At the r2SCAN level, LaCoN3 (space group C2/m, No. 12) shows a magnetization M of 0.0 μB per atom.